crystal  space group  case  theory  remark  result
Sr2HfSe4  Pbam  -  HSE06 hybrid DFT  -  calculated direct gap Eg^dir 1.82 eV; calculated band gap with SOC 1.74 eV; calculated direct band gap with SOC 1.74 eV
Y3NiZn2Al3  P-62m  -  HSE06 hybrid DFT  doubtful: it includes the strain energy of another functional's geometry  formation energy -0.60 eV atom⁻¹
C16H20N2O6  P-1  -  r2SCAN+rVV10  -  mean C Bader volume 9.3 Å3; mean H Bader volume 5.7 Å3; mean O Bader volume 16.8 Å3; mean N Bader volume 9.7 Å3
Mg2ZnMoN4  I-42m, #121  (110)-oriented surface, half a plane of Mg termination above N  r2SCAN meta-GGA  -  calculated surface bandgap Eg 1.77 eV
BaAl2SnO6  P4/mmm, #123  -  MS-PBEl  -  N(E) within ~0.2 eV of EF 0.180 states/eV per atom
PtSBr2  P21/m  +2% biaxial strain in the (100) plane  HSE06 hybrid DFT  -  calculated minimum vertical band gap 2.154 eV
Rb2Co3Se4  Fmmm, #69  -  r2SCAN+rVV10 shifted to the HSE06 gap  -  RI (long-wavelength limit) 2.61; ε∞ 6.84; refractive index at a wavelength of 589 nm 3.02; Δn(λ → ∞) 0.275; birefringence at 589 nm 0.477; direct optical absorption onset E_onset at 1 μm⁻¹ 2.46 eV
Cu3Co4O12  Im-3, #204  -  r2SCAN+U  -  magnetic moment on the cobalt atom 0.22 Bohr magnetons; magnetic moment on the oxygen atom 0.16 Bohr magnetons
LaY3(BO3)4  R32, #155  holes  r2SCAN + SOC  -  maximum S²σ/τ at room temperature 5.0 ×10¹⁰ W/(m K² s); maximum S²σ/τ at 600 K 13 ×10¹⁰ W/(m K² s); maximum S²σ/τ at 900 K 19 ×10¹⁰ W/(m K² s)
Sr3Mg3Ga8  Immm  -  r2SCAN meta-GGA  -  imaginary part of the interband dielectric function at 0.5 eV 53; imaginary part of the interband dielectric function at 0.75 eV 28; imaginary part of the interband dielectric function at 1 eV 18; imaginary part of the interband dielectric function at 1.25 eV 23; imaginary part of the interband dielectric function at 1.5 eV 37; imaginary part of the interband dielectric function at 2 eV 29
α-magnesium orthosilicate  -  calculated at 600 K  r2SCAN meta-GGA  -  median MFP of heat-carrying phonons 11 nm; median group velocity vg of the heat carriers 4.8 km s⁻¹; thermal-conductivity-weighted median phonon lifetime 2.1 ps
CaCu2S2  P-3m1  holes  HSE06 + SOC  -  S (600 K, doping 1e+18 cm⁻³) 667 uV/K; S (600 K, doping 1e+19 cm⁻³) 469 uV/K; S (600 K, doping 1e+20 cm⁻³) 278 uV/K; S (600 K, doping 1e+21 cm⁻³) 113 uV/K
K2NpSnO6  Fm-3m, #225  -  r2SCAN+U  -  formation energy -2.44 eV atom⁻¹
zinc selenide (110)/sodium interface  -  -  r2SCAN meta-GGA  -  interface energy E_int -2.41 J/m2
In4GaAsSb4  Imm2, #44  (100)-oriented surface, 9.0-Å-thick slab  HISS  -  calculated band gap Eg 1.27 eV
V3Al  P4/mmm, #123  biaxially strained by -0.8% in the (100) plane  MACE-MPA-0 (machine-learned potential)  -  softest optical mode frequency at q = 0 (negative if unstable) 142.8 cm⁻¹